Computed values

We ran DFT (r2SCAN) on yttrium monoaluminate (space group #62) and found that its unit cell volume is 203.6 Å³ and its number of atoms in the cell is 20.
We ran DFT (r2SCAN) on B-diniobium pentoxide and found that its unit cell volume is 338.0 Å³ and its number of atoms in the cell is 28.
When Sn<sub>2</sub>TiS<sub>3</sub>Se<sub>3</sub> (space group #146) is calculated with rev-vdW-DF2, the unit cell volume (hexagonal axes) is 641.1 Å³, the number of formula units Z is 3 and the volume per atom is 23.74 Å³.
When GaCu<sub>2</sub>CaSi (space group #107) is calculated with rMS-RPBEl, the unit cell volume is 171.9 Å³, the number of formula units Z is 2 and the volume per atom is 17.19 Å³.
When PdNi (space group #166) is calculated with DFT (r2SCAN), the unit cell volume (hexagonal axes) is 155.7 Å³ and the number of atoms in the cell is 12.
We ran DFT-PBEsol on dizirconium carbide (space group #164) and found that its unit cell volume is 50.70 Å³, its number of formula units Z is 1 and its volume per atom is 16.90 Å³.
We ran DFT (r2SCAN) on GaCoLa<sub>4</sub> (space group #15) and found that its unit cell volume (Z = 4) is 704.4 Å³.
When Ir<sub>2</sub>PtCoSi<sub>4</sub> (space group #6) is calculated with TPSS, the unit cell volume is 110.3 Å³ and the number of atoms in the cell is 8.
We ran DFT (r2SCAN) on AgMgCs<sub>2</sub>As (space group #63) and found that its unit cell volume (20 atoms) is 710.4 Å³ and its volume per atom is 35.52 Å³.
We ran r²SCAN+rVV10 on Na<sub>4</sub>Ge<sub>2</sub>Te<sub>5</sub> (space group #2) and found that its unit cell volume (Z = 2) is 671.0 Å³.
We ran DFT-PBEsol on InTl<sub>4</sub>Br<sub>5</sub> (space group #87) and found that its unit cell volume (20 atoms) is 702.2 Å³.
We ran DFT (r2SCAN) on Pd6ZnAs2 (space group C2/m) and found that its unit cell volume (Z = 2) is 271.4 Å³.